Computed values

- Nb3GeC (space group Cmcm): r2SCAN meta-GGA stiffness coefficient c44 97.0 GPa, stiffness coefficient c55 133 GPa, stiffness coefficient c66 161 GPa
- RbVO2(SeO4)·3H2O (space group P21, monoclinic), (100) facet, top layer H, then O and O: r2SCAN meta-GGA occupied surface-state energy relative to the VBM 0.15 eV, tensile surface stress τ averaged over in-plane directions -0.1 N/m
- Ni9MoTi2 (space group P4/mmm, tetragonal): r2SCAN meta-GGA unscreened Drude plasma energy 2.40 eV, minimum unscreened plasma energy over polarizations 1.45 eV, lowest-energy plasmon 13.22 eV, solar absorptance of an opaque sample 36 %, luminous transmittance of a 10 nm thick film 8 %, width of the energy range where the principal components of Re ε differ in sign 0.00 eV
- TiZr4ScGe4 (space group P4/m, tetragonal): DFT (PBEsol) mean atomic volume 18.5 Å³ per atom